Calculations on hexagonal Ti₆GaBSb (space group P6̄, no. 174) with SevenNet-0 (machine-learned potential) yield a shear modulus (Hill average) of 42.36 GPa, a Young's modulus (Hill average) of 115.1 GPa, an elastic constant C11 of 189.7 GPa, an elastic constant C12 of 102.9 GPa, an elastic constant C13 of 117.7 GPa and an elastic constant C33 of 164.1 GPa. With r2SCAN, we obtain for hexagonal GaP (gallium phosphide) (space group P6₄22, no. 181) a density of 4.55 g/cm³, an energy above competing phases of 257 meV/atom and a cohesive energy of 3.38 eV/atom. In experiments on GaP (F-43m), the cohesive energy is 3.56 eV per atom. In experiments on GaP (zincblende, F-43m), the density is 4.13 g/cm³ (300 K).